Simulation summary

DFT (PBEsol) gives a tetragonal intermetallic Mo₅Pt₄(110) slab (space group No. 139) (11.8 Å thin film) an average DOS within approximately ±0.2 eV of the Fermi level of 1.075 states/eV per atom.
DFT (r2SCAN) gives double perovskite Ba₂ScSbO₆ an effective LO phonon energy ħω_LO of 66 meV.
DFT (r2SCAN) gives tetragonal intermetallic YSc₅Ru₄ (space group No. 123) a C_abs/V of a small sphere in water (400–700 nm) of 16 μm²/μm³ and a C_abs/V of a small sphere in water (700–1350 nm) of 7.9 μm²/μm³.
DFT (r2SCAN) predicts that monoclinic rubidium yttrium tin oxide (Rb₂Y₂SnO₆) (space group No. 12) has a formation energy relative to the convex hull of 54 meV per atom, a cohesive energy (E_coh) of 5.40 eV/atom, a crystal density of 4.80 g/cm^3 and a formation enthalpy with spin-orbit coupling of -2.662 eV/atom.
r2SCAN with HSE06 band edges predicts that P on Si's site in Ba3Si2B6O16 (space group P-1) (in the growth that favours it most) (remark: further charges may be stable) has a formation energy at the VBM for charge state +1 of -2.69 eV, a formation energy at the VBM for charge state 0 of 2.99 eV and a formation energy at the VBM for charge state -1 of 7.46 eV.
r2SCAN+U gives MnO(OH) (space group Pnma) a vibrational free energy at 50 K of 129 meV per atom, a vibrational free energy at 100 K of 129 meV per atom, a vibrational free energy at 200 K of 124 meV per atom, a vibrational free energy at 298 K of 113 meV per atom, a vibrational free energy at 600 K of 52 meV per atom and a vibrational free energy at 1000 K of -77 meV per atom.
DFT (r2SCAN) predicts that hexagonal lanthanum copper antimonide (LaCuSb) (space group No. 194) has a first-neighbor distance r(Cu–Sb) of 2.70 Å, a first-neighbor distance r(La–Cu) of 2.99 Å and a first-neighbor distance r(La–Sb) of 3.29 Å.
r2SCAN+rVV10 predicts that monoclinic scandium bismuth antimonide (Sc₆BiSb₅) (space group No. 12) has a first-neighbor distance r(Sc–Sb) of 2.91 Å and a first-neighbor distance r(Sc–Bi) of 2.97 Å.